First-principles data

1. AlGa3O6 (space group Cm): DFT-PBEsol volume of the conventional unit cell 204.7 Å³, number of formula units Z 2
2. Ge1 O3 Zr1 (space group Pm-3m): vdW-DF-cx unit-cell volume (5 atoms) 68.97 Å³
3. Ag2 S3 Te1 (space group Cc): r2SCANh volume of the unit cell (24 atoms) 570.0 Å³
4. S5 Sn3 (space group P2_1/m): r2SCAN+rVV10 unit cell volume (Z = 4) 771.8 Å³
5. Al1 In1 Sb2 (space group R3m): PET-OMat-S (machine-learned potential) unit cell volume (hexagonal axes) 399.1 Å³, number of formula units Z 3
6. Ni2 Pd1 (space group P-3m1): MACE-MPA-0 (machine-learned potential) unit cell volume (Z = 1) 37.89 Å³, volume per atom 12.63 Å³
7. Al1 La1 Mg1 Mn2 (space group F222): DFT (r2SCAN) (remark: doubtful: it relaxed to a cell whose proportions differ from the given one's by over 8%) cell volume V (Z = 4) 448.2 Å³
8. Mo1 Nb2 Si2 (space group P4/mbm): PET-OMat-S (machine-learned potential) unit-cell volume 155.5 Å³, number of formula units Z 2
9. Al8 Dy1 Fe4 (space group I4/mmm): DFT-PBE volume of the unit cell (Z = 2) 379.6 Å³
10. CoNi5 (space group C2/m): DFT-PBEsol volume of the unit cell (Z = 2) 124.4 Å³
11. Co2 Mo3 Ni2 Ta1 (space group Fmm2): PET-OMat-S (machine-learned potential) volume of the unit cell (32 atoms) 425.7 Å³
12. Ba1 Ga5 (space group P6/mmm): DFT (LDA) unit cell volume 126.9 Å³, number of atoms in the cell 6, volume per atom 21.14 Å³
13. Al1 Pd2 Sr1 (space group Pmmn): DFT (r2SCAN) volume of the conventional unit cell 176.7 Å³, number of atoms in the cell 8
14. Ge1 Hf1 P4 Sn2 (space group Cm): MACE-MPA-0 (machine-learned potential) unit cell volume (16 atoms) 430.9 Å³
15. In1 Pd1 Rh1 Zn1 (space group Cmm2): optPBE-vdW cell volume (8 atoms) 127.5 Å³, volume per atom 15.94 Å³
16. Ba1 Br6 La1 Na1 (space group P3): DFT-PBEsol volume of the conventional unit cell 266.8 Å³, number of formula units Z 1, volume per atom 29.64 Å³
17. As2 O5 Zr1 (space group P1): r2SCAN+rVV10 unit cell volume (16 atoms) 206.6 Å³
18. Co1 Ge4 Ni2 Pd1 (space group Pm): DFT-PBEsol cell volume 109.4 Å³, number of atoms in the cell 8
19. Co1 Ni4 (space group I4/m): DFT-PBEsol unit cell volume (Z = 2) 103.6 Å³
20. Hg3Zn2S5 (space group R3m): Stillinger-Weber (force field) cell volume V (hexagonal axes) 685.6 Å³, number of formula units Z 3
21. YZrZn2 (space group Fm-3m): DFT (r2SCAN) cell volume V 325.6 Å³, number of atoms in the cell 16
22. As1 Cs2 P1 Sr2 (space group P4mm): DFT-PBEsol volume of the conventional unit cell 231.2 Å³, number of atoms in the cell 6
23. B3 V1 (space group P6_3/mmc): DFT (r2SCAN) conventional cell volume 124.0 Å³, number of atoms in the cell 16
24. Ga1 Sc1 Te3 (space group Cmc2_1): BEEF-vdW unit cell volume 675.1 Å³, number of formula units Z 4
25. Ce1 Cl1 Te1 (space group P4/nmm): SevenNet-l3i5 (machine-learned potential) volume of the conventional unit cell (Z = 2) 166.9 Å³, volume per atom 27.82 Å³
26. O1 S4 Sn1 Sr3 (space group Pa-3): DFT (r2SCAN) cell volume (Z = 8) 1755 Å³
27. Au2 S2 Se1 Sn1 (space group Cmc2_1): PBEsol+U cell volume V 616.3 Å³, number of formula units Z 4
28. F6 Mg2 Na1 Rb1 (space group P4/mmm): SevenNet-0 (machine-learned potential) unit cell volume 132.2 Å³, number of atoms in the cell 10
29. Cl6 Cu1 In1 Rb2 (space group Fm-3m): PET-OMat-S (machine-learned potential) cell volume 1071 Å³, number of formula units Z 4
30. Ca3 O6 W1 (space group C2/m): r2SCAN+rVV10 unit cell volume (Z = 2) 260.5 Å³
31. In2Sb2S3Te3 (space group Cm): DFT-PBEsol unit cell volume 548.2 Å³, number of atoms in the cell 20, volume per atom 27.41 Å³
32. Cd2 Zn1 (space group Fm-3m): DFT (r2SCAN) conventional cell volume 256.9 Å³, number of formula units Z 4